1. tetragonal HfTa2N (P4/nmm), chlorine interstitial defect: r2SCAN change in total magnetization of the cell upon insertion of one Cl atom 0.00 Bohr magnetons